DFT results

MACE-MPA-0 (machine-learned potential) gives MgHfO₃ (magnesium hafnate) in No. 140 a unit cell volume of 248.4 Å³ and a number of atoms in the cell of 20.

r2SCAN predicts that KMoIn₂F₆ in No. 225 has a volume of the unit cell of 739.5 Å³ and a number of atoms in the cell of 40.

MS2 predicts that BP (boron phosphide) in No. 166 has a unit cell volume (hexagonal axes, Z = 6) of 139.6 Å³.

r2SCAN+rVV10 predicts that BeAl₂Po₄ in No. 82 has a unit cell volume of 440.4 Å³ and a number of formula units Z of 2.

r2SCAN gives Cu2CoTiS4 in I-42m a volume of the conventional unit cell (16 atoms) of 295.7 Å³ and a volume per atom of 18.48 Å³.

LDA predicts that ordered TiSnS₃.₅Se₀.₅ in No. 156 has a cell volume V of 241.8 Å³, a number of atoms in the cell of 12 and a volume per atom of 20.15 Å³.

r2SCAN gives Ti2InGa in P4/mmm a cell volume V of 68.72 Å³ and a number of formula units Z of 1.

TPSS gives CuPt-ordered InGaAs₂ in No. 160 a unit cell volume (hexagonal axes) of 315.3 Å³, a number of formula units Z of 3 and a volume per atom of 26.27 Å³.

PBE+D3(BJ) predicts that VSSe in No. 156 has a volume of the conventional unit cell of 51.92 Å³ and a number of atoms in the cell of 3.

r2SCAN predicts that YPd₂Si in No. 194 has a cell volume V of 144.0 Å³ and a number of atoms in the cell of 8.

r2SCAN gives Mn₃InC in No. 221 a conventional cell volume of 67.51 Å³, a number of atoms in the cell of 5 and a volume per atom of 13.50 Å³.

r2SCAN predicts that ZnAs₂ (zinc diarsenide) in No. 14 has a unit cell volume (Z = 8) of 558.0 Å³.

r2SCAN+rVV10 predicts that Ho2Te3 in Fddd has a unit-cell volume (Z = 16) of 2706 Å³.

PBE predicts that SnSi₂CGe₂ in No. 156 has a cell volume of 121.2 Å³, a number of atoms in the cell of 6 and a volume per atom of 20.20 Å³.

r2SCAN predicts that Ti₄CuAu₃ in No. 25 has a volume of the conventional unit cell (8 atoms) of 129.8 Å³ and a volume per atom of 16.22 Å³.

vdW-DF-cx gives ordered Mg₀.₅Cd₀.₅Te in No. 115 a unit cell volume of 272.8 Å³, a number of atoms in the cell of 8 and a volume per atom of 34.10 Å³.

r2SCAN+rVV10 predicts that Ag2CuSbSe4 in I-42m has a unit cell volume of 405.1 Å³ and a number of atoms in the cell of 16.

r2SCAN predicts that Zr₂FeCoNi₂GaAl in No. 25 has a unit cell volume (8 atoms) of 112.7 Å³.

r2SCAN predicts that Fr₃CsBr₄Cl₄ in No. 38 has a unit-cell volume of 1042 Å³ and a number of formula units Z of 2.

MACE-MPA-0 (machine-learned potential) predicts that ordered Cd₀.₂Zn₀.₈Se in No. 119 has a unit cell volume of 498.4 Å³ and a number of atoms in the cell of 20.

r2SCAN gives Li₇CuF₈ in No. 225 a unit cell volume of 547.2 Å³ and a number of formula units Z of 4.

PBEsol predicts that CoB (cobalt monoboride) in No. 194 has a unit cell volume of 31.80 Å³ and a number of atoms in the cell of 4.

HSE12s predicts that Fe₂Ni₂Tl in No. 166 has a conventional cell volume (hexagonal axes) of 229.6 Å³, a number of formula units Z of 3 and a volume per atom of 15.31 Å³.

r2SCAN gives VIr₈Ni₂ in No. 12 a unit cell volume of 296.6 Å³ and a number of formula units Z of 2.